DFT results

Compound, Symmetry, Method, Computed onset energy in excess of the band gap E_g [eV], Threshold energy for direct absorption of 10 per micrometer [eV], α_direct at λ = 589 nm [per μm], Photovoltaic efficiency limit of a 0.5 μm film from direct optical transitions [%]
Cs5S3, No. 87, r²SCAN+rVV10 shifted to the HSE06 gap, 0.57, 4.25, 0.00, 4.7
Cl9Cs3Ge2, No. 156, r²SCAN+rVV10 shifted to the HSE06 gap, 0.18, 2.50, 0.00, 10.4
NiO6ScSr3, No. 15, r²SCAN+U shifted to the HSE06 gap, 0.14, 3.41, 0.00, 9.3
BSe3Tl3, No. 11, r²SCAN shifted to the HSE06 gap + spin-orbit coupling, 0.49, 2.17, 7.5, 20.7
BaCaO6Pu, No. 163, r²SCAN shifted to the HSE06 gap + spin-orbit coupling, 0.00, 3.72, 0.00, 18.2
BiCrMnO6, No. 102, r²SCAN+U shifted to the HSE06 gap, 0.74, 3.06, 2.9, 13.5
KPuS3Zn, No. 63, r²SCAN+rVV10 shifted to the HSE06 gap, 0.55, 2.92, 0.00, 9.0
BaCaSr2Te4, No. 10, r²SCAN+rVV10 shifted to the HSE06 gap, 0.60, 3.17, 0.00, 5.5
C18H16S2, P-1, r²SCAN+rVV10 shifted to the HSE06 gap, 0.02, 2.62, 0.00, 13.1
Ca2MnO4, No. 64, r²SCAN+U shifted to the HSE06 gap, 0.24, 3.48, 0.00, 5.2
Rb2NiTiS4, P-1, r²SCAN+rVV10 shifted to the HSE06 gap, 0.06, 2.69, 0.00, 9.9
C28H26N4O6, P-1, r²SCAN+rVV10 shifted to the HSE06 gap, 0.43, 3.76, 0.00, 0.4